DFT results

Formula, Space group, System, Method, Remark, Result
Co0.746Cu0.254, Fm-3m, random alloy, DFT (r2SCAN), -, mixing energy 94.9 meV/atom; interaction parameter 0.501 eV per shared site; net spin moment 1.37 μB/atom; density 9.08 g/cm³; volume above Vegard's law 0.0 %
InₓRh₁₋ₓN (x = 0.625), "P6₃mc, no. 186", substitutionally disordered alloy, DFT (r2SCAN), "The cell didn't keep the structure that is given, since its atoms lie 0.29 Å (rms) from their sites, so its values are those of a distorted form", mixing energy 189.7 meV/atom; interaction parameter 1.619 eV per shared site; density 7.29 g/cm³; volume above Vegard's law -0.1 %
La₂NiPt₀.₂₅Mn₀.₇₅O₆, "P2₁/c, no. 14", substitutionally disordered alloy, r²SCAN+U, -, mixing energy 3.8 meV/atom; interaction parameter 0.203 eV per shared site; net spin moment 0.42 μB/atom; density 7.30 g/cm³; volume above Vegard's law 0.1 %
NiₓZn₁₋ₓPt (x = 0.5), "P4/mmm, no. 123", substitutionally disordered alloy, DFT (r2SCAN), -, mixing energy 13.1 meV/atom; interaction parameter 0.104 eV per shared site; net spin moment 0.30 μB/atom; density 15.62 g/cm³; volume above Vegard's law 0.3 %
HfₓNp₁₋ₓN (x = 0.5), "Fm3̄m, no. 225", substitutionally disordered alloy, DFT (r2SCAN), -, mixing energy -4.2 meV/atom; interaction parameter -0.034 eV per shared site; net spin moment 0.85 μB/atom; density 13.92 g/cm³; volume above Vegard's law -1.0 %
Ti₂.₅Zr₂.₅Ge₃, "P6₃/mcm, no. 193", substitutionally disordered alloy, DFT (r2SCAN), -, mixing energy 41.2 meV/atom; interaction parameter 0.264 eV per shared site; density 6.51 g/cm³; volume above Vegard's law 0.9 %
Ir0.254Cu0.746, Fm-3m, random alloy, DFT (r2SCAN), -, mixing energy 69.1 meV/atom; interaction parameter 0.365 eV per shared site; density 12.95 g/cm³; volume above Vegard's law 1.9 %
TiₓHf₁₋ₓTe₂ (x = 0.238), "P3̄m1, no. 164", substitutionally disordered alloy, r²SCAN+rVV10, -, mixing energy 8.1 meV/atom; interaction parameter 0.133 eV per shared site; density 7.42 g/cm³; volume above Vegard's law 0.2 %